Ra3GaN3 (P63/m) / r2SCAN+rVV10 / real relative permittivity (n² − k²) at 633 nm: 6.8 / Im(ε) at 633 nm: 3.3
Au3In2 (P-3m1) / DFT-r2SCAN / real relative permittivity (n² − k²) at 633 nm: -18 / Im(ε) at 633 nm: 18
La₂Au₃Si (Fmmm) / DFT-r2SCAN / real relative permittivity (n² − k²) at 633 nm: -4.7 / Im(ε) at 633 nm: 14
MgTaMn₄ (F4̄3m) / DFT-r2SCAN / real relative permittivity (n² − k²) at 633 nm: -5.9 / Im(ε) at 633 nm: 30
SrCaAu (I4mm) / DFT-r2SCAN / real relative permittivity (n² − k²) at 633 nm: -12 / Im(ε) at 633 nm: 8.0
Zr₄VFe₅ (P4/mmm) / DFT-r2SCAN / real relative permittivity (n² − k²) at 633 nm: 0.97 / Im(ε) at 633 nm: 23
Ag2Au3Ga2 (C2/m) / DFT-r2SCAN / real relative permittivity (n² − k²) at 633 nm: -20 / Im(ε) at 633 nm: 21
ZnGa₈ (I4/mmm) / DFT-r2SCAN / real relative permittivity (n² − k²) at 633 nm: -44 / Im(ε) at 633 nm: 15
Fe6IrGe (R-3m) / DFT-r2SCAN / real relative permittivity (n² − k²) at 633 nm: -5.1 / Im(ε) at 633 nm: 22
HfRh₅Ga₄ (P4/mmm) / DFT-r2SCAN / real relative permittivity (n² − k²) at 633 nm: 2.5 / Im(ε) at 633 nm: 17
Y₂MgPd₉ (P4/mmm) / DFT-r2SCAN / real relative permittivity (n² − k²) at 633 nm: 9.3 / Im(ε) at 633 nm: 15
Pd₂CuZn₃Ga₃ (P6̄2m) / DFT-r2SCAN / real relative permittivity (n² − k²) at 633 nm: -12 / Im(ε) at 633 nm: 26
Sr2Rh4ZnGa3 (P-4m2) / DFT-r2SCAN / real relative permittivity (n² − k²) at 633 nm: -5.5 / Im(ε) at 633 nm: 18
PtZn₆Ga₁₂ (R3̄) / DFT-r2SCAN / real relative permittivity (n² − k²) at 633 nm: -25 / Im(ε) at 633 nm: 34
TaRh₆Pt₂ (C2/m) / DFT-r2SCAN / real relative permittivity (n² − k²) at 633 nm: -19 / Im(ε) at 633 nm: 31
Ti₂Ga₃Al₃ (Pmmm) / DFT-r2SCAN / real relative permittivity (n² − k²) at 633 nm: 5.6 / Im(ε) at 633 nm: 15